{"compound": "Cs2TeCl6 (100) (Fm-3m) deposited on Cu2ZnSnS4 (001) (I-4)", "method": "r2SCAN+rVV10 with HSE06 band edges", "VBO (Cs2TeCl6 − Cu2ZnSnS4) [eV]": -1.87, "CBO (Cs2TeCl6 − Cu2ZnSnS4) [eV]": -0.00907}
{"compound": "AgCu3", "space_group": "#12", "method": "r2SCAN meta-GGA", "Cu 3d orbital occupancy per atom": 9.8, "occupied Cu 3d band center relative to the Fermi level [eV]": -2.79, "Ag 4d orbital occupancy per atom": 9.8, "occupied Ag 4d band center relative to the Fermi level [eV]": -5.38}
{"compound": "PtZnTeO6", "space_group": "#102", "method": "r2SCAN meta-GGA", "distance to the convex hull [meV/atom]": 0.0, "cohesion energy [eV/atom]": 4.00, "mass per unit volume [g/cm^3]": 8.13, "ΔEf with SOC [eV/atom]": -1.060}
{"compound": "GdScS3", "space_group": "Pnma", "system": "on the r2SCAN structure", "method": "PBEsol with its own U and V", "local spin moment on Gd [Bohr magnetons]": 6.89}
{"compound": "Ru3CoW", "space_group": "#8", "system": "uniaxially strained by -0.5% along [001]", "method": "DFT (PBEsol)", "density of electronic states g(E) within roughly 0.2 eV on either side of the Fermi level [states/eV per atom]": 0.986, "elastic strain energy [meV/atom]": 0.362, "σ (uniaxial, tension positive) [GPa]": -1.612}
{"compound": "Ni4Hf3Sb2As2", "space_group": "#121", "method": "r2SCAN meta-GGA", "Hf c-axis RMS displacement at 298 K [angstrom]": 0.065, "rms displacement of Hf perpendicular to c at 298 K [angstrom]": 0.062, "Ni c-axis RMS displacement at 298 K [angstrom]": 0.072, "rms displacement of Ni perpendicular to c at 298 K [angstrom]": 0.071, "Sb c-axis RMS displacement at 298 K [angstrom]": 0.071, "rms displacement of Sb perpendicular to c at 298 K [angstrom]": 0.060}
{"compound": "SnGeSeTe", "space_group": "Cm", "system": "Sb substituting for Se, 1 in 9", "method": "DFT (PBEsol)", "remark": "doubtful", "substitution energy E_sub [eV]": 0.9}
{"compound": "GaAs (gallium arsenide)", "system": "sulfur–carbon defect pair (SAs–CAs)", "method": "HSE06 hybrid DFT", "pairing energy (> 0 is attractive) for (C(As)-S(As))^0 formed from C(As)^-1 + S(As)^+1 [eV]": 0.30}
{"compound": "SnSr4Te5", "space_group": "#166", "method": "BLYP", "orientationally averaged effective hole mass (harmonic average) [m_e]": 0.654}
{"compound": "CuNi5", "space_group": "#38", "method": "r2SCAN meta-GGA", "mean atomic volume [A^3/atom]": 11}
{"compound": "AgSrBa", "space_group": "#107", "method": "PET-MAD-S 1.6 (machine-learned potential)", "softest optical mode frequency at q = 0 (negative if unstable) [1/cm]": 52.40}
{"compound": "Zr3N4", "space_group": "Pnma", "method": "r2SCAN with spin–orbit coupling", "electrical conductivity per relaxation time σ/τ of the undoped material at 900 K [×10¹⁸ per Ω m s]": 0.0015}
{"compound": "Nb2CuLaO7Cl", "space_group": "#123", "method": "r2SCAN meta-GGA", "11 component of the elastic stiffness tensor in Voigt notation [GPa]": 270, "12 component of the elastic stiffness tensor in Voigt notation [GPa]": 43.1, "13 component of the elastic stiffness tensor in Voigt notation [GPa]": 130, "33 component of the elastic stiffness tensor in Voigt notation [GPa]": 308, "44 component of the elastic stiffness tensor in Voigt notation [GPa]": 33.7, "66 component of the elastic stiffness tensor in Voigt notation [GPa]": 52.2}
{"compound": "RuNb3P6O24", "space_group": "#146", "system": "99Ru Mössbauer parameters", "method": "r2SCAN meta-GGA", "Ru isomer shift relative to Ru metal [mm/s]": -0.65, "Ru Mössbauer quadrupole coupling constant e²qQ [mm/s]": 1.50, "EFG Vzz (Ru) [×10²¹ V/m²]": 19.4, "Ru-site field-gradient asymmetry parameter": 0.00}
{"compound": "Ni9VSc2", "space_group": "#123", "method": "r2SCAN meta-GGA", "DOS at the Fermi level [per eV per atom]": 0.39}
{"compound": "ZrAu4S4", "space_group": "#121", "method": "HSE06 hybrid DFT", "computed band-gap energy [eV]": 0.6}